Co5Al6 (#164) by r2SCAN → ρ_calc 5.62 g cm⁻³, energy above the convex hull of competing phases 65 meV per atom, cohesive energy 4.55 eV/atom, electronic density of states at the Fermi level N(E_F) 0.45 per eV per atom
ordered AlP0.25As0.75 (#25) by r2SCAN → lowest optical phonon frequency at Γ (imaginary shown as negative) 93.30 cm-1, average lattice thermal conductivity at 300 K 55.61 W/m-K, isotopically pure lattice thermal conductivity κ_pure at 300 K, averaged over x, y and z 55.61 W/m-K
MnAg2Zn4 (Cmmm) by r2SCAN → small-sphere absorption in water over the 400–700 nm range 13 μm²/μm³, small-sphere absorption in water over the 700–1350 nm range 3.9 μm²/μm³
Zn2OS (I-42d), Li on Zn's site by DD-RSH-CAM (remark: further charges may be stable) → (0/-1) CTL above the VBM 0.92 eV, (0/-1) CTL below the CBM 2.42 eV